Calculated properties

wolframite-type manganese tungstate
functional: PBE+D3
remark: D3 may have made this false; in its own antiferromagnetic order
net magnetization: 0.0 μB per atom